Simulation summary

SnSiC4N8 (space group P-43m, cubic)
functional: PET-OMat-S (machine-learned potential)
volume of the unit cell: 345.1 Å³
number of formula units Z: 1

Bi4Ni2Mg (space group Fmmm, orthorhombic)
functional: r2SCAN+rVV10
volume of the unit cell: 683.8 Å³
number of atoms in the cell: 28

MoTaTi (space group C2/m, monoclinic)
functional: r²SCAN
volume of the unit cell: 200.4 Å³
number of formula units Z: 4

Al2GaPAs2 (space group Imm2, orthorhombic)
functional: PBE
unit cell volume (Z = 2): 271.8 Å³

Pb2EuAs2 (space group P-3m1, trigonal)
functional: PBE
unit-cell volume (5 atoms): 156.5 Å³
volume per atom: 31.31 Å³

FeUAs (space group C2/m, monoclinic)
functional: r²SCAN
cell volume: 220.1 Å³
number of atoms in the cell: 12

PdNiH2 (space group R-3m, rhombohedral)
functional: r²SCAN
conventional cell volume (hexagonal axes, Z = 3): 89.76 Å³

GaPbF5 (space group I4/m, tetragonal)
functional: r²SCAN
unit-cell volume (Z = 16): 1552 Å³

rhombohedral KNbO3 (space group R3m)
functional: r²SCAN
unit-cell volume (hexagonal axes): 195.2 Å³
number of formula units Z: 3
volume per atom: 13.01 Å³

silver dicyanamide (space group Pnma, orthorhombic)
functional: r²SCAN
unit cell volume: 349.4 Å³
number of formula units Z: 4

NiPtFeMn (space group P4mm, tetragonal)
functional: r²SCAN
remark: not the ground state
unit cell volume: 53.60 Å³
number of atoms in the cell: 4

In4NiC2 (space group P-3, trigonal)
functional: r²SCAN
volume of the unit cell: 1232 Å³
number of formula units Z: 9